Ti₂SnN (titanium tin nitride) (P6₃/mmc), (20-21) facet by DFT (r2SCAN) => γ_surf 1.4 J/m²